Calculated properties

hybrid DFT (HSE06) run on AgSbP₂Se₆ (space group R3̄) finished: Heyd–Scuseria–Ernzerhof (HSE06) energy gap E_g = 1.83 eV
hybrid DFT (HSE06) run on Li₂AlCrO₄ (space group P2/c) finished: Heyd–Scuseria–Ernzerhof (HSE06) energy gap E_g = 5.56 eV
hybrid DFT (HSE06) run on Pb₄Cu₃TcO₁₂ (space group R3) finished: Heyd–Scuseria–Ernzerhof (HSE06) energy gap E_g = 0.59 eV